DFT results

Formula; Symmetry; Theory; Result
orthorhombic ThSe₂; Pnma; r2SCAN+rVV10; cell volume V (12 atoms) 305.3 Å³
monoclinic Sn₂(PO₄)₂(SO₄); Cc; r2SCANh; cell volume V (Z = 4) 942.5 Å³
orthorhombic NbReSi; Ima2; r2SCAN meta-GGA; "cell volume V 538.9 Å³; number of atoms in the cell 36"
cubic Ba₂AlBiO₆; Fm3̄m; HSE06 hybrid DFT; cell volume V (40 atoms) 531.3 Å³